DFT results

U3Ta2NbC6 in C2/m was studied in r²SCAN, where its Nb quadrupolar coupling magnitude equals 33.2 MHz and its highest nuclear quadrupole resonance frequency of niobium equals 5.53 MHz.
Within r²SCAN, Cu₂GeSeS₂ in Imm2, #44 is found to have a Ge quadrupolar coupling magnitude of 32.4 MHz, a highest nuclear quadrupole resonance frequency of germanium of 5.27 MHz, a principal component of the electric field gradient at the selenium site of -30.6 ×10²¹ V/m², a Se-site field-gradient asymmetry parameter of 0.51, a principal component of the electric field gradient at the sulfur site of 13.4 ×10²¹ V/m² and a S-site field-gradient asymmetry parameter of 0.02.
Within r²SCAN, Zr₂AuGa in P4/mmm, #123 is found to have a Ga quadrupolar coupling magnitude of 38.6 MHz and a highest nuclear quadrupole resonance frequency of gallium of 19.3 MHz.
Within r²SCAN, K₂RuCl₂F₄ in C2/m, #12 is found to have a Ru quadrupolar coupling magnitude of 235 MHz, a highest nuclear quadrupole resonance frequency of ruthenium of 69.0 MHz, a principal component of the electric field gradient at the chlorine site of 16.2 ×10²¹ V/m², a Cl-site field-gradient asymmetry parameter of 0.26, a Cl quadrupolar coupling magnitude of 32.0 MHz and a highest nuclear quadrupole resonance frequency of chlorine of 16.2 MHz.